{"compound": "Mg3Ga2O4", "space_group": "P1, No. 1", "method": "DFT (r2SCAN)", "cell volume V (9 atoms) [Å³]": 134.1, "volume per atom [Å³]": 14.90}